{"compound": "RuW2C2N", "space_group": "Amm2, No. 38", "method": "PBEsol+DMFT", "electronic heat capacity coefficient γ [mJ/(mol K²)]": 4.692}
{"compound": "Co3AgC", "space_group": "Pm-3m, No. 221", "method": "PBEsol+DMFT", "electronic heat capacity coefficient γ [mJ/(mol K²)]": 102.15}
{"compound": "Zr6CrAs2", "space_group": "P-62m", "system": "at 20 GPa", "method": "PBEsol+DMFT", "electronic heat capacity coefficient γ [mJ/(mol K²)]": 15.381}
{"compound": "ordered Hf2.5Zr3.5FeNi", "space_group": "C2, No. 5", "method": "PBEsol+DMFT", "electronic heat capacity coefficient γ [mJ/(mol K²)]": 25.904}
{"compound": "RuO3(11-20)", "space_group": "P6322, No. 182", "system": "7.1 Å thick layer", "method": "PBEsol+DMFT", "electronic heat capacity coefficient γ [mJ/(mol K²)]": 8.984}
{"compound": "WCrNi6", "space_group": "Pmm2, No. 25", "method": "PBEsol+DMFT", "electronic heat capacity coefficient γ [mJ/(mol K²)]": 35.088}
{"compound": "ordered TiGa0.5Al0.5", "space_group": "Fm-3m, No. 225", "system": "lattice parameters set to Sc2GaAl values", "method": "PBEsol+DMFT", "electronic heat capacity coefficient γ [mJ/(mol K²)]": 12.050}
{"compound": "ZrTiSn", "space_group": "I4/mmm, No. 139", "method": "PBEsol+DMFT", "electronic heat capacity coefficient γ [mJ/(mol K²)]": 11.769}